DFT (r2SCAN) run on YCrMoN4 [Imm2, No. 44] finished: conventional cell volume = 325.6 Å³, number of formula units Z = 4
DFT (LDA) run on InB3N4 [Imm2, No. 44] finished: conventional cell volume = 176.1 Å³, number of atoms in the cell = 16
DFT (PBEsol) run on RuNiCu2 [P4/mmm, No. 123] finished: conventional cell volume (4 atoms) = 47.16 Å³, volume per atom = 11.79 Å³
HSEsol+SOC run on La2GaSi [Pmc2_1, No. 26] finished: conventional cell volume = 209.1 Å³, number of formula units Z = 2, volume per atom = 26.13 Å³
DFT (r2SCAN) run on TiMn2O6 [P-31m, No. 162] (remark: not the ground state) finished: conventional cell volume = 85.15 Å³, number of formula units Z = 1, volume per atom = 9.461 Å³
r2SCAN+rVV10 run on LiRuBr4 [I-4] finished: conventional cell volume (Z = 2) = 359.3 Å³
MACE-MPA-0 (machine-learned potential) run on Zn5S4Se [R3m, No. 160] finished: conventional cell volume (hexagonal axes) = 626.4 Å³, number of formula units Z = 3
DFT (r2SCAN) run on Pd3In2Sn3 [R-3m] finished: conventional cell volume (hexagonal axes) = 493.4 Å³, number of formula units Z = 3, volume per atom = 20.56 Å³
r2SCAN+rVV10 run on GaPBr [R-3m, No. 166] finished: conventional cell volume (hexagonal axes) = 446.6 Å³, number of formula units Z = 6
GFN1-xTB (tight binding) run on CGe14Si [P3m1, No. 156] finished: conventional cell volume (16 atoms) = 363.4 Å³, volume per atom = 22.71 Å³
MACE-MPA-0 (machine-learned potential) run on Mg2PdAl [P4/mmm, No. 123] finished: conventional cell volume (Z = 1) = 69.24 Å³, volume per atom = 17.31 Å³
r2SCAN+rVV10 run on alpha-NaFeO2-type KBiS2 finished: conventional cell volume (hexagonal axes, 12 atoms) = 321.7 Å³